First-principles data

With DFT (LDA), we obtain for C$_{16}$H$_4$F$_6$P$_2$O$_2$ (P-1) an average electron effective mass of 3.51 m0.
With DFT (r2SCAN), we obtain for In4Ga3P3As4 (R3m) an average electron effective mass of 0.04 m0.
Calculations on C$_8$H$_8$OS$_2$ (P-1) ((001) in-plane biaxial strain of +1.5%, no out-of-plane cell relaxation) with DFT (LDA) yield an average electron effective mass of 5.30 m0.
With DFT (r2SCAN), we obtain for Hg1 S1 Se3 Zn3 (Cm) (+1.2% equibiaxial strain in (001)) an average electron effective mass of 0.10 m0.
With TM, we obtain for Mg2InVO6 (R3) an average electron effective mass of 1.16 m0.
Calculations on Ge1 In4 O14 Si3 (P1) with DFT (r2SCAN) (remark: doubtful: the cell isn't fully relaxed) yield an average electron effective mass of 0.35 m0.
Calculations on K1 La1 O6 Sn2 (P4/mmm) (-2.4% [100] uniaxial strain) with DFT (r2SCAN) yield an average electron effective mass of 0.24 m0.
Calculations on Mo1 O6 Sr2 Zn1 (P2$_1$/c) (carriers: electrons) with HSE06 with spin-orbit coupling where it matters, over all directions yield an average electron effective mass of 1.99 m0.
With DFT (r2SCAN), we obtain for Cs2 I6 Li1 Y1 (Fm-3m) (+2% [110] uniaxial strain) (remark: doubtful) an average electron effective mass of 1.02 m0.
Calculations on SrRhNpO6 (P-31c) with DFT (r2SCAN) yield an average electron effective mass of 30.00 m0.
With AK13, we obtain for Zn2Sb2O7 (C2/m) (+1.2% uniaxial strain along [001]) an average electron effective mass of 0.38 m0.
Calculations on As1 Cl5 (C2/m) (at 1.5 GPa) with rev-vdW-DF2 yield an average electron effective mass of 0.40 m0.
Calculations on Ca2 Mg1 Pb1 Te4 (P2/m) with r2SCAN+rVV10 yield an average electron effective mass of 0.36 m0.
With DFT (r2SCAN), we obtain for As26 Ga27 N1 (P1) an average electron effective mass of 0.06 m0.
With revTPSS, we obtain for Bi1 Fe1 Te1 (P2$_1$/c) (remark: doubtful: the gap is so narrow that the bands may be inverted) an average electron effective mass of 0.86 m0.
Calculations on Ac1 Mo2 Na1 O8 (I-4) with DFT (r2SCAN) yield an average electron effective mass of 2.50 m0.
With DFT-PBEsol, we obtain for As1 Ba1 Cd1 F1 (P4/nmm) an average electron effective mass of 0.24 m0.
Calculations on crystalline borazine (BNH$_2$) (at 2 GPa) with HSE06+D3(BJ) yield an average electron effective mass of 1.29 m0.
With r2SCAN+rVV10, we obtain for Bi2 Ce1 Cs3 Se6 (C2/m) an average electron effective mass of 0.80 m0.
With DFT (r2SCAN), we obtain for Al1 O8 Rb1 Se2 (P-3m1) an average electron effective mass of 0.52 m0.
With AK13, we obtain for As4 Be1 Hg1 Sn2 (I-4) an average electron effective mass of 0.05 m0.
With DFT (r2SCAN), we obtain for In1 O4 Rb2 Tl1 (P2/m) an average electron effective mass of 0.32 m0.
With GLLB-SC, we obtain for Cd1 Hg1 Te4 Zn2 (Cm) an average electron effective mass of 0.05 m0.
Calculations on Al1 H6 K1 Os1 (P312) with DFT (r2SCAN) yield an average electron effective mass of 0.88 m0.
With rVV10, we obtain for Bi2 S4 Sr1 (R-3m) an average electron effective mass of 0.26 m0.
Measurements on Si3N4 (amorphous) find an electron mass of 0.5 m_e (film, approximate value). Calculations on willemite-II Si$_3$N$_4$ with DFT-PBEsol yield an average electron effective mass of 0.60 m0.
Calculations on Cu1 F9 Tl3 Zn2 (C2/m) with DFT (r2SCAN) yield an average electron effective mass of 3.30 m0.
Calculations on K2 Re3 S6 (C2/c) with DFT (r2SCAN) yield an average electron effective mass of 2.00 m0.
With r2SCAN+rVV10, we obtain for UO2(O2)·4H2O (C2/c) an average electron effective mass of 15.00 m0.
Calculations on Ac1 O6 Ra2 Ta1 (C2/m) with DFT (r2SCAN) yield an average electron effective mass of 0.71 m0.
Calculations on Ba2 In2 O5 (C2/m) with DFT (r2SCAN) yield an average electron effective mass of 0.34 m0.
With r2SCAN+U, we obtain for F15 Mn1 Na5 Zr2 (Cmcm) an average electron effective mass of 10.00 m0.